r²SCAN predicts that Au2CuZn8 in C2/m has a real part ε_1 of the complex permittivity for 633 nm light of -17 and an Im(ε) at 633 nm of 13. r²SCAN predicts that CoFeSi2Sr in I-4m2 has a real part ε_1 of the complex permittivity for 633 nm light of 2.8 and an Im(ε) at 633 nm of 11. r²SCAN gives B4Co5Y2 in Fmmm a real part ε_1 of the complex permittivity for 633 nm light of -0.33 and an Im(ε) at 633 nm of 18. r²SCAN predicts that AgAlCa2 in P4/mmm has a real part ε_1 of the complex permittivity for 633 nm light of -1.7 and an Im(ε) at 633 nm of 7.8. r²SCAN gives C2DyW in Pnma a real part ε_1 of the complex permittivity for 633 nm light of 6.0 and an Im(ε) at 633 nm of 19. r²SCAN predicts that AsNiTa4 in I422 has a real part ε_1 of the complex permittivity for 633 nm light of 4.2 and an Im(ε) at 633 nm of 20. r²SCAN gives Ga4MgNi in Cmcm a real part ε_1 of the complex permittivity for 633 nm light of -12 and an Im(ε) at 633 nm of 37.